Computed values

Crystal  Space group  Case  Theory  Remark  Result
MgSb2Sn  I-42d, #122  Sn_Sb, at the chemical potential limit most favorable to the defect  r²SCAN+rVV10 with HSE06 band edges  -  E_form at the VBM (q = +1) 1.29 eV; E_form at the VBM (q = 0) 1.05 eV; E_form at the VBM (q = -1) 1.44 eV
TiO2-II  Pbcn  Cl on O's site, in the growth that favours it most  r²SCAN with HSE06 band edges  further charges may be stable  E_form at the VBM (q = +1) -1.42 eV; E_form at the VBM (q = 0) 2.30 eV
ordered AgIn₀.₅Al₀.₅O₂  P3̄m1, No. 164  Ho-for-Ag substitution, in equilibrium with the competing phases the host would decompose into  r²SCAN with HSE06 band edges  further charges may be stable  E_form at the VBM (q = +2) 2.50 eV; E_form at the VBM (q = +1) 4.48 eV
bismuth oxide  P21/c, #14  V_O, 4e position (0.22, 0.56, 0.57), grown under conditions most conducive to this defect  r²SCAN with HSE06 band edges  -  E_form at the VBM (q = +2) -2.79 eV; E_form at the VBM (q = +1) -0.47 eV; E_form at the VBM (q = 0) 1.43 eV; E_form at the VBM (q = -1) 4.29 eV; E_form at the VBM (q = -2) 6.51 eV
Ag2HfS6Sc2  P-31m, #162  V_S, at the chemical potential limit most favorable to the defect  r²SCAN with HSE06 band edges  further charges may be stable; The perfect crystal gains by a distortion that a defect or a carrier set off in another calculation, so it is probably unstable at 0 K, and these numbers are for the undistorted form  E_form at the VBM (q = +2) 0.71 eV; E_form at the VBM (q = +1) 2.06 eV; E_form at the VBM (q = 0) 2.50 eV
ordered CaGe0.5Si0.5N2  I-4, #82  Ca_Ge, assuming phase equilibrium with the bulk decomposition products  r²SCAN with HSE06 band edges  -  E_form at the VBM (q = +4) 2.61 eV; E_form at the VBM (q = +3) 2.98 eV; E_form at the VBM (q = +2) 3.81 eV; E_form at the VBM (q = +1) 3.90 eV; E_form at the VBM (q = 0) 4.89 eV; E_form at the VBM (q = -1) 6.30 eV
cristobalite-type boron arsenate  I-4, #82  V_B, at the chemical potential limit most favorable to the defect  r²SCAN with HSE06 band edges  further charges may be stable  E_form at the VBM (q = -3) 17.32 eV
RbNbO3  P4mm  Rb vacancy, in the growth that favours it most  r²SCAN with HSE06 band edges  further charges may be stable  E_form at the VBM (q = -1) 2.36 eV
SbScSe3  R3m, #160  V_Sb, at the chemical potential limit most favorable to the defect  r²SCAN+rVV10 with HSE06 band edges  further charges may be stable  E_form at the VBM (q = 0) 0.05 eV; E_form at the VBM (q = -1) 0.06 eV; E_form at the VBM (q = -2) 0.10 eV; E_form at the VBM (q = -3) 0.19 eV
Mg2S2SeZn  Cmc21, #36  Mg_Zn, at the chemical potential limit most favorable to the defect  r²SCAN with HSE06 band edges  -  E_form at the VBM (q = 0) -0.09 eV
silver tetrachloroaurate  C2/c, #15  Ag_Au, assuming phase equilibrium with the bulk decomposition products  r²SCAN+rVV10 with HSE06 band edges  further charges may be stable  E_form at the VBM (q = 0) 0.87 eV; E_form at the VBM (q = -1) 2.14 eV; E_form at the VBM (q = -2) 4.34 eV
monoclinic zirconia  P21/c, #14  Mo_i, at the chemical potential limit most favorable to the defect  r²SCAN with HSE06 band edges  further charges may be stable  E_form at the VBM (q = 0) 5.49 eV
Mg2O3Zn  P-3m1, #164  F_O, 2d position, fractional coordinates 1/3, 2/3, 0.83, growth conditions that best promote this defect  r²SCAN with HSE06 band edges  further charges may be stable  E_form at the VBM (q = +1) -2.42 eV
ordered Hf0.75Zr0.25O2  P1, #1  F_O, Wyckoff 1a (0.34, 0.64, 0.6), at the chemical potential limit that most favors the defect  r²SCAN with HSE06 band edges  -  E_form at the VBM (q = +1) -4.28 eV; E_form at the VBM (q = 0) 0.79 eV; E_form at the VBM (q = -1) 6.30 eV
M-YTaO4  C2/c  Ta vacancy, in the growth that favours it most  r²SCAN with HSE06 band edges  further charges may be stable  E_form at the VBM (q = +3) 2.79 eV; E_form at the VBM (q = +2) 3.17 eV; E_form at the VBM (q = +1) 4.38 eV; E_form at the VBM (q = 0) 5.49 eV; E_form at the VBM (q = -1) 7.54 eV; E_form at the VBM (q = -2) 10.16 eV
CuInSe3Zr  Cmcm, #63  Al_Zr, at the chemical potential limit most favorable to the defect  r²SCAN with HSE06 band edges  -  E_form at the VBM (q = 0) 1.26 eV; E_form at the VBM (q = -1) 1.26 eV
C8H14ClGaN6S2  P-1, #2  Br_Cl, assuming phase equilibrium with the bulk decomposition products  r²SCAN+rVV10 with HSE06 band edges  -  E_form at the VBM (q = 0) -0.01 eV
FHfKS2  P21/m, #11  F_S, 2e position (0.66, 0.25, 0.37), grown under conditions most conducive to this defect  r²SCAN with HSE06 band edges  further charges may be stable  E_form at the VBM (q = +1) -1.81 eV
beta-TaON  P21/c  C on O's site, in the growth that favours it most  r²SCAN with HSE06 band edges  further charges may be stable  E_form at the VBM (q = -2) 8.31 eV
Er3NdS6  P21/m, #11  Tb_Nd, at the chemical potential limit most favorable to the defect  r²SCAN with HSE06 band edges  -  E_form at the VBM (q = +2) 0.04 eV; E_form at the VBM (q = +1) 0.37 eV; E_form at the VBM (q = 0) 0.05 eV
Na4MgTeO6  C2  Ho on Na's site, site 2b at 0 0.16 0.5, in the growth that favours it most  r²SCAN with HSE06 band edges  further charges may be stable  E_form at the VBM (q = +2) -3.95 eV; E_form at the VBM (q = 0) 2.93 eV
As3NSn2Zn2  C2, #5  Li_Zn, assuming phase equilibrium with the bulk decomposition products  r²SCAN with HSE06 band edges  -  E_form at the VBM (q = 0) 1.47 eV; E_form at the VBM (q = -1) 1.48 eV
Rb2ScTbTe4  P2/m, #10  Mg_Sc, at the chemical potential limit most favorable to the defect  r²SCAN+rVV10 with HSE06 band edges  further charges may be stable  E_form at the VBM (q = 0) 0.95 eV; E_form at the VBM (q = -1) 1.01 eV
Nb2O2(Se2O5)(SeO3)2  Pc  interstitial H, in the growth that favours it most  r²SCAN with HSE06 band edges  -  E_form at the VBM (q = +1) -1.47 eV; E_form at the VBM (q = -1) 4.25 eV
Li4TaNb3O12  R3  Tm on Li's site, site 3a at 0 0 0.5, in the growth that favours it most  r²SCAN with HSE06 band edges  further charges may be stable  E_form at the VBM (q = +2) -6.50 eV
BaAgSeF  P4/nmm  Nd incorporated on the Ag sublattice, growth conditions giving the lowest defect formation energy  r²SCAN with HSE06 band edges  -  E_form at the VBM (q = 0) 4.35 eV
TlCuThSe3  Cmcm  interstitial H, in the growth that favours it most  r²SCAN+rVV10 with HSE06 band edges  -  E_form at the VBM (q = +1) 0.91 eV; E_form at the VBM (q = 0) 1.78 eV; E_form at the VBM (q = -1) 2.72 eV
boron disulfide  P21/c, #14  F_S, 4e position (0.39, 0.74, 0.78), grown under conditions most conducive to this defect  r²SCAN+rVV10 with HSE06 band edges  -  E_form at the VBM (q = 0) 1.47 eV; E_form at the VBM (q = -1) 3.26 eV
M-niobium pentoxide  -  V_O, Wyckoff 16l, (x, y, z) = (0.07, 0.21, 0), allowed chemical potentials minimizing the defect's ΔH_f  r²SCAN with HSE06 band edges  further charges may be stable; By its imaginary polar vibration the perfect crystal would distort at 0 K, and these numbers are for the undistorted form  E_form at the VBM (q = +2) -4.04 eV; E_form at the VBM (q = 0) 1.64 eV
Se8Sn3Te  R-3m, #166  Se_i, at the chemical potential limit most favorable to the defect  r²SCAN+rVV10 with HSE06 band edges  -  E_form at the VBM (q = +2) 1.22 eV; E_form at the VBM (q = +1) 1.26 eV; E_form at the VBM (q = 0) 1.08 eV
scandium(III) sulfide  C2/m, #12  P_S, Wyckoff position 8j (0.25, 0.34, 0.76), chemical potential limit giving the lowest defect formation energy  r²SCAN with HSE06 band edges  -  E_form at the VBM (q = +3) 0.17 eV; E_form at the VBM (q = +2) 0.79 eV; E_form at the VBM (q = 0) 1.73 eV; E_form at the VBM (q = -1) 2.47 eV
chalcopyrite GeMgSb2  -  C_Sb, at the chemical potential limit most favorable to the defect  r²SCAN+rVV10 with HSE06 band edges  -  E_form at the VBM (q = 0) 2.77 eV; E_form at the VBM (q = -1) 2.79 eV